According to HSE06+D3(BJ), PtPdTe3S (space group P3m1) has a cell volume per atom of 21.0 Å³/atom.
At the r2SCAN+rVV10 shifted to the HSE06 gap level, Ag3TaSe3S (space group R3m) shows a RI at 589 nm (polarization ⊥ c) of 2.58 and a c-axis refractive index at 589 nm of 2.56.